First-principles data

compound  space group  functional  result
SnGeSi2O8  P1, #1  PBE  conventional cell volume (12 atoms) 207.5 Å³
Li3LaAs2  P-3m1, #164  LC-ωPBE  conventional cell volume 112.8 Å³; number of formula units Z 1; volume per atom 18.81 Å³
C2HCl5  P2_1/c, #14  r2SCAN+rVV10  conventional cell volume 641.6 Å³; number of atoms in the cell 32; volume per atom 20.05 Å³
Li7Ag2As3  Cc, #9  r2SCAN  conventional cell volume 721.9 Å³; number of atoms in the cell 48
NaTa3O8  Pmmn, #59  SevenNet-0+D3(BJ) (machine-learned potential)  conventional cell volume 343.1 Å³; number of atoms in the cell 24
kappa-Fe3AlC  -  PET-OMat-S (machine-learned potential)  conventional cell volume (5 atoms) 52.10 Å³
NaLiNb2S4  P-3m1, #164  TM  conventional cell volume 131.7 Å³; number of atoms in the cell 8
Sn2GeSSe5  P3m1  r2SCAN+rVV10  conventional cell volume (9 atoms) 221.6 Å³; volume per atom 24.62 Å³
C4H10N2O4  P2_12_12_1, #19  MACE-MPA-0+D3(BJ) (machine-learned potential)  conventional cell volume 658.4 Å³; number of atoms in the cell 80
wurtzite gallium arsenide  P6_3mc, #186  r2SCAN  conventional cell volume 91.02 Å³; number of atoms in the cell 4
PtNb2S4Se2  C2/m  r2SCAN+D3(BJ)  conventional cell volume 362.6 Å³; number of formula units Z 2
MgHfZrPd  P4mm, #99  SOGGA  conventional cell volume (Z = 1) 77.22 Å³; volume per atom 19.30 Å³